Calculated properties

We ran HSE06 + SOC on Al2GeTe4 (space group I-4) and found that its intrinsic thermopower at 600 K with a scattering rate proportional to the density of states is -279 uV/K and its intrinsic thermopower at 900 K with a scattering rate proportional to the density of states is -147 uV/K.
When KCuZrSe3 (space group #63) is calculated with HSE06 + SOC, the intrinsic thermopower at 600 K with a scattering rate proportional to the density of states is 644 uV/K and the intrinsic thermopower at 900 K with a scattering rate proportional to the density of states is 403 uV/K.
We ran r2SCAN + SOC on Ba4O3 (space group #215) (remark: The undoped crystal's own electrons and holes change the coefficient by 10 μV/K or more up to 10¹⁸ per cm³ at 300 K, up to 10¹⁹ at 600 K and up to 10²⁰ at 900 K, and the second set's often at heavier doping and lower temperature too. Those values, of which some even have their sign reversed, hang on the gap, and on giving electrons and holes the same relaxation time. r2SCAN usually makes a gap too narrow. HSE06 gives these bands a gap of 0.46 eV) and found that its intrinsic thermopower at 300 K with a scattering rate proportional to the density of states is 32 uV/K, its intrinsic thermopower at 600 K with a scattering rate proportional to the density of states is -2 uV/K and its intrinsic thermopower at 900 K with a scattering rate proportional to the density of states is -2 uV/K.
When lanthanum tritelluride (LaTe3) (space group #63) is calculated with r2SCAN + SOC (remark: The undoped crystal's own electrons and holes change the coefficient by 10 μV/K or more up to 10²¹ per cm³ at 300 K, up to 10²¹ at 600 K and up to 10²¹ at 900 K, and the second set's often at heavier doping and lower temperature too. Those values, of which some even have their sign reversed, hang on the overlap, and on giving electrons and holes the same relaxation time. r2SCAN can close a real gap. HSE06 gives these bands no gap), the intrinsic thermopower at 600 K with a scattering rate proportional to the density of states is -13 uV/K and the intrinsic thermopower at 900 K with a scattering rate proportional to the density of states is -22 uV/K.
When AgMgInSe3 (space group Cm) is calculated with HSE06 + SOC, the intrinsic thermopower at 900 K with a scattering rate proportional to the density of states is -652 uV/K.
When Al6Ge5 (space group #167) is calculated with HSE06 + SOC, the intrinsic thermopower at 600 K with a scattering rate proportional to the density of states is 318 uV/K and the intrinsic thermopower at 900 K with a scattering rate proportional to the density of states is 194 uV/K.